With PBEsol, we obtain for Bi₂Ca₅O₂ [P4/mmm, no. 123] a volume of the conventional unit cell (Z = 1) of 212.1 Å³.

With PBEsol, we obtain for InPdTiZr [P4mm, no. 99] a unit cell volume of 72.39 Å³ and a number of atoms in the cell of 4.